DFT results

crystal	space group	method	remark	net magnetic moment [μB per formula unit]
Ba2V2Ni2As3P	C2	SOGGA	another spin order may be lower	2.02
Nd3Pd6Sb5	Pmmn	r2SCAN	4f moments left out	0.00
Ge31TcTe32	R3m	r²SCAN+rVV10	-	0.00
2H-BaNiO3	P63/mmc	r2SCAN	-	0.00
TiTa13C7	P3	r2SCAN	-	0.00
Zr5FeSn2	I4/mcm	r²SCAN+rVV10	-	1.2
ZnFeIrO6	P-31c	r²SCAN+U	-	0.00
Mg8Hg3GeS12	P1	r²SCANh	-	0.00
BiPdSbO6	P312	r2SCAN	-	0.00
MnRhZn	I4mm	r2SCAN	-	0.00
ZrTc	Pm-3m	r2SCAN	-	0.00
TiCu2Al	P4/mmm	r²SCAN+SOC	another spin order may be lower	0.94
Lu8O11	P1	r2SCAN	-	0.00
Ba3TeO6	Cc	r2SCAN	-	0.00
NaHgUBr6	P-31c	r²SCAN+rVV10	-	0.00
Ti6GaC5Sb	P3m1	r2SCAN	-	0.00